DFT results

| crystal | space group | system | method | remark | result |
|---|---|---|---|---|---|
| Mg2VN3 | Cmc21 | Mg vacancy | r²SCAN with HSE06 band edges | - | zero-phonon line for electron capture in charge state -1 1.96 eV; reorganisation energy λ for electron capture by a centre of charge -1 0.56 eV; mean energy of the phonons coupled to electron capture by a center of charge -1 77 meV; Huang–Rhys factor S (lower bound, electron capture, q = -1) 7.3; classical NMP barrier (e⁻ capture, initial charge state -1) 0.88 eV; peak photon energy emitted if electron capture by the -1 charge state is radiative 1.40 eV |
| orthorhombic BaP4Te2 | Pnma | N-on-P substitution (NP), Wyckoff position 8d at (0.07, 0.01, 0.46) | r²SCAN+rVV10 with HSE06 band edges | further charges may be stable | zero-phonon line for hole capture in charge state -2 1.34 eV; lattice reorganization energy λ (h⁺ capture, initial q = -2) 0.52 eV; mean phonon energy of the q → q + 1 hole-capture transition with q = -2 22 meV; classical hole capture barrier (q = -2) 0.33 eV; PL band maximum ħω_max for radiative capture of a VBM hole in charge state -2 0.82 eV; 300 K emission peak width (FWHM) for capture of a VBM hole by the -2 charge state 0.40 eV |
| monoclinic Ti(SeO3)2 | P2_1/c | interstitial Li atom (Li_i) | r²SCAN with HSE06 band edges | further charges may be stable | zero-phonon line for hole capture in charge state 0 3.40 eV; lattice reorganization energy λ (h⁺ capture, initial q = 0) 0.79 eV; mean phonon energy of the q → q + 1 hole-capture transition with q = 0 88 meV; lower bound on the Huang–Rhys factor S for hole capture in charge state 0 8.9; classical hole capture barrier (q = 0) 2.17 eV; PL band maximum ħω_max for radiative capture of a VBM hole in charge state 0 2.62 eV |
| monoclinic Cs3Tb2DyS6 | C2/m | Tb on the Cs site (TbCs), Wyckoff position 4g (0, 0.33, 0) | r²SCAN+rVV10 with HSE06 band edges | further charges may be stable | zero-phonon line for hole capture in charge state +1 2.36 eV |
| cubic CdZn7Se8 | F-43m | interstitial Se (Se_i) | r²SCAN with HSE06 band edges | - | zero-phonon line for electron capture in charge state +1 1.81 eV; reorganisation energy λ for electron capture by a centre of charge +1 0.30 eV; mean energy of the phonons coupled to electron capture by a center of charge +1 23 meV; Huang–Rhys factor S (lower bound, electron capture, q = +1) 12.7; classical NMP barrier (e⁻ capture, initial charge state +1) 1.94 eV; peak photon energy emitted if electron capture by the +1 charge state is radiative 1.51 eV |
| monoclinic strontium pyrovanadate (Sr2V2O7) | C2/m | F-on-O substitution (F_O), Wyckoff 4i, at 0.37 0 0.71 in direct coordinates | r²SCAN with HSE06 band edges | further charges may be stable | zero-phonon line for hole capture in charge state 0 3.10 eV; lattice reorganization energy λ (h⁺ capture, initial q = 0) 1.07 eV; mean phonon energy of the q → q + 1 hole-capture transition with q = 0 85 meV; lower bound on the Huang–Rhys factor S for hole capture in charge state 0 12.6; PL band maximum ħω_max for radiative capture of a VBM hole in charge state 0 2.03 eV |
| triclinic Sr2BiV3O11 | P-1 | F-on-O substitution (F_O), Wyckoff 2i, at 0.08 0.26 0.97 in direct coordinates | r²SCAN with HSE06 band edges | - | zero-phonon line for hole capture in charge state 0 2.88 eV; lattice reorganization energy λ (h⁺ capture, initial q = 0) 1.25 eV; mean phonon energy of the q → q + 1 hole-capture transition with q = 0 65 meV; lower bound on the Huang–Rhys factor S for hole capture in charge state 0 19.3; classical hole capture barrier (q = 0) 0.53 eV; PL band maximum ħω_max for radiative capture of a VBM hole in charge state 0 1.63 eV |
| monoclinic InSb2S4Cl | C2/m | Mn-on-In substitution (MnIn) | r²SCAN+rVV10 with HSE06 band edges | - | zero-phonon line for electron capture in charge state 0 1.27 eV |
| orthorhombic Mg2GeS4 | Pnma | vacant Mg site (VMg), 4c lattice site at (0.23, 0.25, 0.5) in reduced coordinates | r²SCAN with HSE06 band edges | further charges may be stable | zero-phonon line for electron capture in charge state -1 2.15 eV; reorganisation energy λ for electron capture by a centre of charge -1 0.50 eV; mean energy of the phonons coupled to electron capture by a center of charge -1 34 meV; Huang–Rhys factor S (lower bound, electron capture, q = -1) 14.5; classical NMP barrier (e⁻ capture, initial charge state -1) 1.38 eV; peak photon energy emitted if electron capture by the -1 charge state is radiative 1.65 eV |
| orthorhombic GeAsSe | Pnna | I-on-Se substitution (ISe) | r²SCAN+rVV10 with HSE06 band edges | further charges may be stable | zero-phonon line for hole capture in charge state -1 1.47 eV; lattice reorganization energy λ (h⁺ capture, initial q = -1) 0.29 eV; mean phonon energy of the q → q + 1 hole-capture transition with q = -1 17 meV; lower bound on the Huang–Rhys factor S for hole capture in charge state -1 17.3; classical hole capture barrier (q = -1) 1.23 eV; PL band maximum ħω_max for radiative capture of a VBM hole in charge state -1 1.19 eV |
| orthorhombic MgPt3O6 | Cmmm | vacant O site (VO), Wyckoff position 8p at (0.21, 0.37, 0) | r²SCAN with HSE06 band edges | - | zero-phonon line for electron capture in charge state 0 0.79 eV; reorganisation energy λ for electron capture by a centre of charge 0 0.18 eV; mean energy of the phonons coupled to electron capture by a center of charge 0 45 meV; Huang–Rhys factor S (lower bound, electron capture, q = 0) 4.1; classical NMP barrier (e⁻ capture, initial charge state 0) 0.51 eV; peak photon energy emitted if electron capture by the 0 charge state is radiative 0.61 eV |
| monoclinic C8H8O2 | P2_1/c | F-on-O substitution (FO), at (0.11, 0.05, 0.87) on a 4e lattice site | r²SCAN+rVV10 with HSE06 band edges | - | zero-phonon line for hole capture in charge state 0 2.05 eV; lattice reorganization energy λ (h⁺ capture, initial q = 0) 0.30 eV; mean phonon energy of the q → q + 1 hole-capture transition with q = 0 125 meV; classical hole capture barrier (q = 0) 2.56 eV; PL band maximum ħω_max for radiative capture of a VBM hole in charge state 0 1.75 eV; 300 K emission peak width (FWHM) for capture of a VBM hole by the 0 charge state 0.46 eV |